{"compound": "Mg6SeTe5", "space_group": "No. 146", "system": "+3% equibiaxial strain in (10-10)", "method": "PET-OMat-S (machine-learned potential)", "lowest zone-center optical phonon frequency (negative if imaginary) [cm⁻¹]": 42.54}